Simulation summary

formula	space group	method	result
tetragonal P3S3O2	I4/mmm, no. 139	MACE-MPA-0+D3(BJ) (machine-learned potential)	unit cell volume 471.9 Å³; number of atoms in the cell 32
trigonal AlSiO3	P-31m, no. 162	HSE06	unit-cell volume (10 atoms) 107.3 Å³
TiZn2Sn	P4/mmm	r2SCAN	conventional cell volume (Z = 1) 66.20 Å³; volume per atom 16.55 Å³
Sn32GeS7F48	R3	optB86b-vdW	cell volume V (hexagonal axes, 264 atoms) 5019 Å³; volume per atom 19.01 Å³